Simulation summary

r2SCAN+rVV10 gives monoclinic SrP2S6 (C2/c) a conventional cell volume of 879.8 Å³ and a number of atoms in the cell of 36.